DFT results

compound  space group  functional  result
orthorhombic LaAu$_3$In  Cmcm  DFT-r2SCAN  interband ε2 (0.5 eV) 112; interband ε2 (0.75 eV) 50; interband ε2 (1 eV) 33; interband ε2 (1.25 eV) 26; interband ε2 (1.5 eV) 23; interband ε2 (2 eV) 14
tetragonal CuAl$_4$  I4/m  DFT-r2SCAN  interband ε2 (3 eV) 13; interband ε2 (5 eV) 3.7
monoclinic Pb$_2$P$_3$O$_{10}$  Cm  DFT-r2SCAN  interband ε2 (3 eV) 0.69; interband ε2 (5 eV) 0.09
tetragonal Y$_2$InSi$_2$  P4/mbm  DFT-r2SCAN  interband ε2 (3 eV) 20; interband ε2 (5 eV) 9.2
Hf5Ir3  P63/mcm  DFT-r2SCAN  interband ε2 (0.5 eV) 56; interband ε2 (0.75 eV) 36; interband ε2 (1 eV) 36; interband ε2 (1.25 eV) 32; interband ε2 (1.5 eV) 24; interband ε2 (2 eV) 27
tetragonal YSc$_5$Ag$_4$  P4/mmm  DFT-r2SCAN  interband ε2 (3 eV) 8.2; interband ε2 (5 eV) 5.6
tetragonal Rh$_2$PdAl$_3$  P4/mmm  DFT-r2SCAN  interband ε2 (3 eV) 7.6; interband ε2 (5 eV) 5.4
tetragonal Cu$_2$AuAl  P4/mmm  DFT-r2SCAN  interband ε2 (0.5 eV) 33; interband ε2 (0.75 eV) 12; interband ε2 (1 eV) 4.3; interband ε2 (1.25 eV) 2.7; interband ε2 (1.5 eV) 2.8; interband ε2 (2 eV) 7.9
Ag5Au2Ge  Pbam  DFT-r2SCAN  interband ε2 (0.5 eV) 114; interband ε2 (0.75 eV) 68; interband ε2 (1 eV) 44; interband ε2 (1.25 eV) 28; interband ε2 (1.5 eV) 21; interband ε2 (2 eV) 13
tetragonal LiPdH  P4/mmm  DFT-r2SCAN  interband ε2 (0.5 eV) 0.00; interband ε2 (0.75 eV) 0.00; interband ε2 (1 eV) 0.00; interband ε2 (1.25 eV) 0.03; interband ε2 (1.5 eV) 1.4; interband ε2 (2 eV) 5.2
orthorhombic La$_3$Pt$_3$Si$_7$  Amm2  DFT-r2SCAN  interband ε2 (0.5 eV) 69; interband ε2 (0.75 eV) 41; interband ε2 (1 eV) 31; interband ε2 (1.25 eV) 26; interband ε2 (1.5 eV) 22; interband ε2 (2 eV) 19
orthorhombic Pt$_2$Sn  Pnma  DFT-r2SCAN  interband ε2 (0.5 eV) 53; interband ε2 (0.75 eV) 43; interband ε2 (1 eV) 30; interband ε2 (1.25 eV) 33; interband ε2 (1.5 eV) 28; interband ε2 (2 eV) 17
tetragonal MoNi$_2$Ir  I$\bar{4}$m2  DFT-r2SCAN  interband ε2 (3 eV) 35; interband ε2 (5 eV) 7.9
tetragonal Y$_2$ZrIn$_3$  P4/mmm  DFT-r2SCAN  interband ε2 (3 eV) 15; interband ε2 (5 eV) 8.9
tetragonal La$_2$YPt$_3$Ge$_4$  P$\bar{4}$m2  DFT-r2SCAN  interband ε2 (0.5 eV) 69; interband ε2 (0.75 eV) 32; interband ε2 (1 eV) 23; interband ε2 (1.25 eV) 20; interband ε2 (1.5 eV) 19; interband ε2 (2 eV) 16
tetragonal Mg$_4$Au$_5$Ge  P4/mmm  DFT-r2SCAN  interband ε2 (3 eV) 5.9; interband ε2 (5 eV) 3.7
tetragonal Hf$_9$In$_2$Ga  P4/mmm  DFT-r2SCAN  interband ε2 (3 eV) 13; interband ε2 (5 eV) 8.5
monoclinic HfZrNiAs  P2$_1$/m  DFT-r2SCAN  interband ε2 (3 eV) 13; interband ε2 (5 eV) 12
orthorhombic Y$_3$Au$_4$Zn$_4$  Immm  DFT-r2SCAN  interband ε2 (0.5 eV) 107; interband ε2 (0.75 eV) 55; interband ε2 (1 eV) 31; interband ε2 (1.25 eV) 23; interband ε2 (1.5 eV) 19; interband ε2 (2 eV) 10
hexagonal TiNiGa  P$\bar{6}$m2  DFT-r2SCAN  interband ε2 (3 eV) 14; interband ε2 (5 eV) 9.6
rhombohedral BaMg$_2$Pd$_2$Ga$_2$  R$\bar{3}$m  DFT-r2SCAN  interband ε2 (0.5 eV) 80; interband ε2 (0.75 eV) 37; interband ε2 (1 eV) 25; interband ε2 (1.25 eV) 22; interband ε2 (1.5 eV) 10; interband ε2 (2 eV) 7.0
ScRh2Cu  P4/mmm  DFT-r2SCAN  interband ε2 (0.5 eV) 44; interband ε2 (0.75 eV) 40; interband ε2 (1 eV) 39; interband ε2 (1.25 eV) 30; interband ε2 (1.5 eV) 18; interband ε2 (2 eV) 21
hexagonal Nb$_5$Si$_3$B  P6$_3$/mcm  DFT-r2SCAN  interband ε2 (0.5 eV) 73; interband ε2 (0.75 eV) 65; interband ε2 (1 eV) 43; interband ε2 (1.25 eV) 34; interband ε2 (1.5 eV) 25; interband ε2 (2 eV) 22
monoclinic Ti$_2$GaGe  P2$_1$/m  DFT-r2SCAN  interband ε2 (3 eV) 13; interband ε2 (5 eV) 12